First-principles data

HfGeO$_{4}$ (#141) by r2SCAN -> cell volume 278.5 Å³, number of formula units Z 4, volume per atom 11.60 Å³